Calculated properties

Te₂SeO₇ [Pmn2₁, orthorhombic]
functional: r²SCAN+rVV10 and r²SCAN
remark: signs depend on the cell's orientation
piezo coefficient d15: 13.1 pC/N
piezo coefficient d24: 1.2 pC/N
piezo coefficient d31: 5.5 pC/N
piezo coefficient d32: 3.5 pC/N
piezo coefficient d33: 9.7 pC/N

monoclinic HfO₂ [P2₁/c, monoclinic], (S_O–Hᵢ) defect complex
functional: PBE0
remark: a level of S_O–H_i may be missing
E_bind (energy cost of separating the pair) for (S_O-Hᵢ)[+3] formed from S_O[+2] + Hᵢ[+1]: -0.02 eV
E_bind (energy cost of separating the pair) for (S_O-Hᵢ)[+1] formed from S_O[0] + Hᵢ[+1]: 0.37 eV
E_bind (energy cost of separating the pair) for (S_O-Hᵢ)[-1] formed from S_O[0] + Hᵢ[-1]: 0.37 eV

Pb2H2O2ClBr [P3m1]
functional: r2SCAN meta-GGA
lowest ω_opt(Γ) (< 0 if imaginary): 30.58 cm-1
⟨ε_∞⟩: 4.292
isotropically averaged refractive index n(λ → ∞): 2.072
birefringence (n_e − n_o): 0.083

NaMgIrH4 [P21/m]
functional: r²SCAN shifted to the HSE06 gap
calculated absorption onset energy minus bandgap: 0.95 eV
direct-transition absorption onset at α = 10 × 10⁴ cm⁻¹: 2.98 eV
α at 589 nm (direct transitions only): 0.00 per μm
limiting efficiency of a 0.5-micrometre-thick solar cell based on the direct absorption spectrum: 5.9 %

Y10Al4Ge11 [C2/m]
functional: r2SCAN meta-GGA
Ge–Ge nearest-neighbor distance: 2.57 Å
minimum aluminum–germanium bond distance d_min: 2.65 Å
minimum yttrium–germanium bond distance d_min: 2.98 Å

Ru₂CaBa₃O₉ [P3̄m1, trigonal]
functional: r2SCAN meta-GGA
net spin moment: 0.00 μB per atom

tetragonal AuCsI₃ perovskite [I4/mmm, tetragonal]
functional: r²SCAN+rVV10
rms vibrational amplitude of cesium in the c direction at 298 K: 0.222 Å
√⟨u_⊥c²⟩ of Cs at 298 K: 0.209 Å
rms vibrational amplitude of gold in the c direction at 298 K: 0.135 Å
√⟨u_⊥c²⟩ of Au at 298 K: 0.140 Å
rms vibrational amplitude of iodine in the c direction at 298 K: 0.188 Å
√⟨u_⊥c²⟩ of I at 298 K: 0.178 Å

Pt₄NiBa₂Sb₃ [P4̄m2, tetragonal]
functional: r2SCAN meta-GGA
crystallographic density D_x: 10.6 g/cc

K2PdO3 [P63/mcm]
functional: r2SCAN meta-GGA
volume per atom: 14.6 Å3/atom

NdPd2Si [Pnma]
functional: r2SCAN meta-GGA
interband part of Im ε(ω) at a photon energy of 3 eV: 12
interband part of Im ε(ω) at a photon energy of 5 eV: 7.8

Pt₃Pd₁₂Rh [P4/mmm, tetragonal]
functional: r²SCAN+SOC
magnetic anisotropy energy density: 0.68 MJ/m³
magnetocrystalline anisotropy energy: 1.0 meV per magnetic atom
anisotropy field: 5.4 T
dimensionless magnetic hardness (κ): 2.90
upper limit of the energy product: 20 kJ/m³
spin magnetization μ₀M: 0.32 T

Ca2TiO4 [Pnma]
functional: r2SCAN meta-GGA
band center of the strongest IR absorption: 681 cm-1
absolute infrared intensity of the most intense band: 1094 km/mol
total integrated IR intensity: 4952 km/mol
highest polar LO phonon frequency: 824 cm-1